Calculated properties

crystal; space group; method; remark; magnetic moment [μB/formula unit]
MnCoPtNi; P-1, no. 2; r2SCAN; another spin order may be lower; 6.88